Formula & Space group & Case & Theory & Remark & Result & lab value \\
\hline
GaScCu$_{2}$O$_{4}$ & R$\bar{3}$m & 1/1 superlattice & optB88-vdW & doubtful & hole mass (harmonic mean over directions) 2.344 m_e & - \\
LiKSe & P4/nmm & (110) in-plane biaxial strain of +1.5% & PBEsol & without LO-TO splitting & highest zone-center phonon 369 cm-1 & - \\
CuGe4P3 & P2221 & - & r2SCAN & - & magnetic moment 0.00 μB/atom & - \\
MgZnSe2 & R-3m & +2% biaxial strain in the (0001) plane, other dimensions held & SevenNet-l3i5 (machine-learned potential) & - & energy relative to the unstrained cell 7.932 meV/atom; mean in-plane stress, positive in tension 3.010 GPa & - \\
NbHfSe$_{4}$ & R3m & - & r2SCAN+rVV10 & the magnetic order is undecided & magnetic moment 0.15 μB/atom & - \\
CuBaSi$_{2}$As$_{3}$ & P2$_{1}$/m & - & HSE06 & - & calculated band gap 0.98 eV & - \\
AgWF7 & R3 & - & r2SCAN+rVV10 & - & shear modulus 9 GPa; Young's modulus 25 GPa & - \\
PbZnVO$_{5}$H & P2$_{1}$2$_{1}$2$_{1}$ & - & r2SCAN+rVV10 & - & density 6.31 g/cm³; energy above competing phases -42 meV/atom; cohesive energy 4.87 eV/atom & PbZnVO5H (descloizite, Pnma): density 6.2 g/cm³ (specific gravity of mineral) \\
RbAl3Te5 & Cm & - & r2SCAN+rVV10 & - & calculated band gap 1.46 eV & - \\
K3Ti2V2F13 & I4/mmm & - & r2SCAN+U & - & density 3.49 g/cm³; energy above competing phases 35 meV/atom & - \\
Ga$_{3}$Zr$_{5}$ & I4/mcm & - & PBE & - & formation energy -0.47 eV/atom & - \\
NaFeSe$_{2}$O$_{8}$ & C2/m & - & r2SCAN+U & - & density 3.78 g/cm³ & - \\
Ti2TaRe & I4/mmm & - & r2SCAN & - & formation energy -0.12 eV/atom & - \\
TiMn4Cu2Sn & I4/mmm & - & r2SCAN+rVV10 & - & largest atomic moment 3.62 μB; magnetisation 1.24 T; size of the spin polarisation at Fermi level 33 % & - \\
paraelectric TaLiO$_{3}$ & - & - & r2SCAN+rVV10 & - & magnetic moment 0.00 μB/atom & - \\
Bi$_{2}$Mg$_{2}$Ba & C2/m & - & PET-OMAD-S (machine-learned potential) & - & bulk modulus 32 GPa & - \\